Compound  Symmetry  Theory  Result
InGaPSb  R3m, #160  PET-OMat-S (machine-learned potential)  volume of the unit cell (hexagonal axes) 341.0 Å³; number of formula units Z 3
KPt4Si4  I422, #97  r²SCAN  volume of the unit cell (18 atoms) 325.8 Å³; volume per atom 18.10 Å³
Sc2O3 (scandium oxide)  C2/m, #12  MACE-MPA-0 (machine-learned potential)  volume of the unit cell 247.3 Å³; number of atoms in the cell 20
GeSb2S2Te2  R3m, #160  LDA  volume of the unit cell (hexagonal axes) 525.9 Å³; number of formula units Z 3
Ti3Nb2Sb  C2/m, #12  r²SCAN  volume of the unit cell (Z = 2) 214.2 Å³; volume per atom 17.85 Å³
Zr3PtS4Se4  P3m1, #156  HSE06+D3(BJ)  volume of the unit cell (12 atoms) 259.9 Å³
Ga4As2BiP  I-4, #82  r²SCAN  volume of the unit cell (16 atoms) 385.2 Å³; volume per atom 24.07 Å³
NaEuO(SO4)  Cmme, #67  r²SCAN  volume of the unit cell 428.2 Å³; number of formula units Z 4
BeAlB  P-3m1  r²SCAN  volume of the unit cell (18 atoms) 183.1 Å³; volume per atom 10.17 Å³
TiCuAl2  R3m, #160  BLYP  volume of the unit cell (hexagonal axes, Z = 3) 192.4 Å³
SbTeBr  Pnma  r²SCAN+rVV10  volume of the unit cell (12 atoms) 393.2 Å³; volume per atom 32.77 Å³
Ca2Pt3Au  R-3m, #166  HSE06  volume of the unit cell (hexagonal axes) 348.1 Å³; number of atoms in the cell 18
ordered Cs0.25K0.75F  R-3m, #166  HSE06  volume of the unit cell (hexagonal axes, 24 atoms) 511.9 Å³; volume per atom 21.33 Å³
C9H12N4O2S  C2/m, #12  r²SCAN+rVV10  volume of the unit cell (Z = 4) 1073 Å³
InAs (indium arsenide)  P6_3/mmc, #194  PET-MAD-S 1.6 (machine-learned potential)  volume of the unit cell 93.23 Å³; number of formula units Z 2; volume per atom 23.31 Å³
ReMoO6  P4mm, #99  SevenNet-l3i5 (machine-learned potential)  volume of the unit cell 111.8 Å³; number of atoms in the cell 8